* MnSrNa2Br8 [No. 10]: r²SCAN+U+rVV10 mean Bader charge (Na) 0.87 e, mean Bader charge (Sr) 1.60 e, mean Bader charge (Mn) 1.44 e, mean Bader charge (Br) -0.60 e